First-principles data

## CsF5Ti (space group C2/m, no. 12)
r²SCAN results
ρ_calc: 3.78 g/cm^3
cohesive energy: 4.96 eV/atom

## BiNb3 (space group Pm-3n, no. 223)
r²SCAN results
ρ_calc: 10.56 g/cm^3
E_compound − E_competing phases: -23 meV/atom
cohesive energy: 5.44 eV/atom
DOS(E_F): 0.31 per eV per atom

## Mo3Ta (space group P4/mmm, no. 123)
PBEsol results
ρ_calc: 12.27 g/cm^3
mean distance to the closest neighbouring atom: 2.731 Å
unit-cell edge length a: 3.163 Å
c lattice constant: 6.341 Å
avg. NN distance at the Ta site (8 neighbors): 2.762 Å

## silver(I) selenate (Ag2SeO4) (space group Fd-3m, no. 227)
PBEsol results
ρ_calc: 6.38 g/cm^3

## Al2In2O10Si3 (space group Fdd2, no. 43)
r²SCAN+rVV10 results
ρ_calc: 3.23 g/cm^3
E_compound − E_competing phases: 88 meV/atom
cohesive energy: 6.00 eV/atom

## Na2NbO6Ru (space group C2/m, no. 12)
r²SCAN results
ρ_calc: 4.92 g/cm^3
cohesive energy: 5.25 eV/atom
DOS(E_F): 0.037 per eV per atom

## Ce2NOSb (space group Cmme, no. 67)
r²SCAN results
ρ_calc: 7.13 g/cm^3
E_compound − E_competing phases: -20 meV/atom
cohesive energy: 5.86 eV/atom

## silver(I) perrhenate (AgReO4) (space group Cmcm, no. 63)
r²SCAN results
ρ_calc: 5.87 g/cm^3
cohesive energy: 5.02 eV/atom
experimental value: AgReO4 (I41/a): density = 7.05 g/cm³ (298 K)

## Bi2O3Se2Th (space group P4/nmm, no. 129)
r²SCAN results
ρ_calc: 8.59 g/cm^3
cohesive energy: 4.99 eV/atom

## CRu3Zr (space group Pm-3m, no. 221)
r²SCAN results
ρ_calc: 9.99 g/cm^3
E_compound − E_competing phases: 30 meV/atom
cohesive energy: 6.81 eV/atom
DOS(E_F): 0.27 per eV per atom

## Br6ReV (space group P-62m, no. 189)
r²SCAN+U+rVV10 results
ρ_calc: 5.31 g/cm^3
E_compound − E_competing phases: 51 meV/atom

## BrLaO4Se (space group Pc, no. 7)
r²SCAN results
ρ_calc: 5.28 g/cm^3
E_compound − E_competing phases: 11 meV/atom
cohesive energy: 4.59 eV/atom